| compound | space group | theory | remark | result |
|---|---|---|---|---|
| Cd2Hg4S3Se3 | Cm | Stillinger-Weber (force field) | - | unit cell volume (Z = 2) 635.3 Å³; volume per atom 26.47 Å³ |
| VRe8 | #139 | LDA | - | unit cell volume (18 atoms) 257.9 Å³; volume per atom 14.33 Å³ |
| KSc2NbO6 | #146 | MACE-MPA-0 (machine-learned potential) | - | unit cell volume (hexagonal axes, 30 atoms) 397.7 Å³ |
| MgIn2GeO6 | #187 | PET-OMAD-S+D3(BJ) (machine-learned potential) | - | unit cell volume (10 atoms) 116.6 Å³; volume per atom 11.66 Å³ |
| Au10SnGe | #2 | PBEsol | - | unit cell volume 210.7 Å³; number of formula units Z 1 |
| Mg2YFe2 | I4/mmm | HSE06 | doubtful | unit cell volume 213.9 Å³; number of atoms in the cell 10 |
| ilmenite CdSnO3 | R-3 | MACE-MPA-0 (machine-learned potential) | - | unit cell volume (hexagonal axes) 405.8 Å³; number of formula units Z 6 |
| Ta6WPt | I4/mmm | HSE06 | - | unit cell volume 276.7 Å³; number of formula units Z 2 |
| α-FeSO4 | Cmcm | PBE | - | unit cell volume (Z = 4) 290.8 Å³ |
| Al | Fm-3m | PBE+D3(BJ) | - | unit cell volume (4 atoms) 62.57 Å³ |
| Ga2AlP3 | #156 | PBE+D3(BJ) | - | unit cell volume 246.4 Å³; number of atoms in the cell 12 |
| rock-salt magnesium selenide | #225 | PBEsol+D3 | - | unit cell volume 162.0 Å³; number of atoms in the cell 8 |
| VMnAl | #156 | r²SCAN | - | unit cell volume (Z = 1) 41.16 Å³; volume per atom 13.72 Å³ |
| In4P3N | #8 | r2SCAN+D4 | - | unit cell volume 363.2 Å³; number of formula units Z 2; volume per atom 22.70 Å³ |
| MoCo5Si4 | P4/mmm | MS-B86bl | doubtful | unit cell volume (Z = 1) 109.8 Å³ |
| Ba2TiSiN4 | #29 | r²SCAN | - | unit cell volume 1015 Å³; number of atoms in the cell 64 |
| CuPt-ordered In2AsSb | - | PBEsol | - | unit cell volume (hexagonal axes) 380.7 Å³; number of formula units Z 3; volume per atom 31.73 Å³ |
| PbFCl-type lanthanum fluoroselenide | #129 | PBEsol | - | unit cell volume 119.4 Å³; number of atoms in the cell 6; volume per atom 19.91 Å³ |
| CaBiO3 | Pnma | r²SCAN | - | unit cell volume 287.8 Å³; number of atoms in the cell 20 |
| In2Si | #12 | PET-OMAD-S (machine-learned potential) | - | unit cell volume 271.2 Å³; number of formula units Z 4; volume per atom 22.60 Å³ |
| hafnium(IV) silicate | #186 | PBEsol | - | unit cell volume 276.3 Å³; number of formula units Z 2 |
| InGaAl8As4Bi6 | Pm | PBEsol | - | unit cell volume 572.7 Å³; number of atoms in the cell 20 |
| Ca3Y3As2PS3 | Cm | PBEsol | - | unit cell volume (Z = 2) 553.6 Å³; volume per atom 23.07 Å³ |
| LaFe9Si4 | #140 | r²SCAN | - | unit cell volume (Z = 4) 757.1 Å³ |
| GdNi2GaSi2 | #63 | PBE+U | - | unit cell volume (24 atoms) 368.6 Å³ |
| chalcopyrite cadmium germanium diphosphide | #122 | PET-OMat-S (machine-learned potential) | - | unit cell volume 369.8 Å³; number of formula units Z 4; volume per atom 23.11 Å³ |
| TiAu2 | #139 | LDA | - | unit cell volume (Z = 2) 96.47 Å³ |
| CuFe5Pt2 | #65 | PBE | - | unit cell volume (Z = 2) 208.7 Å³ |
| columbium | - | LDA | - | unit cell volume (2 atoms) 34.12 Å³ |
| ZrS2 | P21/m | GFN1-xTB (tight binding) | doubtful: it relaxed to a cell whose proportions differ from the given one's by over 8% | unit cell volume (Z = 2) 124.3 Å³ |
| Al8N4AsP3 | #8 | r²SCAN | - | unit cell volume (Z = 2) 474.1 Å³; volume per atom 14.82 Å³ |
| Co3NiAl4 | #156 | r2SCAN+rVV10 | - | unit cell volume (8 atoms) 101.8 Å³ |